DFT results

With a learned potential, harmonic, on a structure that the potential relaxed and DFT didn't, we obtain for tetragonal Co5Ge2B (space group I4/mcm, No. 140) a ratio of the lowest phonon gap's upper edge to its lower (1 if there is no gap) by a learned potential of 1.15, a zero-point energy by a learned potential of 41.9 meV per atom and a vibrational entropy at 298 K by a learned potential of 224.0 J/(mol K).